First-principles data

hexagonal SiSe2 (P6_3mc, No. 186) by r2SCAN+rVV10 -> conventional cell volume 130.3 Å³, number of atoms in the cell 6
cubic Pd (Fm-3m, No. 225) by PBE -> conventional cell volume 61.18 Å³, number of atoms in the cell 4
tetragonal Ra2InSb2F (P4_2/mcm, No. 132) by r2SCAN+rVV10 -> unit cell volume (12 atoms) 413.2 Å³
Nb6RuAu (Pm-3) by r2SCAN -> cell volume 138.9 Å³, number of atoms in the cell 8